Calculated properties

1. Al₅Cu (space group Cmmm, No. 65), Vac_Cu× center, 36-atom cell, Al-rich growth conditions: GGA-PBEsol formation energy 0.77 eV
2. AlGa₂InSb₄ (space group R3m, No. 160), Vac_Ga× center (site 2 of 2), 32-atom supercell, referenced to the pure elements: r²SCAN (remark: doubtful) formation energy 2.42 eV
3. Sc₃C₂F (space group P3̄m1, No. 164), Vac_C× center, 24-atom supercell, referenced to the pure elements: r²SCAN formation energy 2.26 eV
4. ZnMg₂O₃ (space group P3̄m1, No. 164), Mg_Zn× center, 24-atom supercell, referenced to the pure elements: PBE+D3(BJ) formation energy -3.08 eV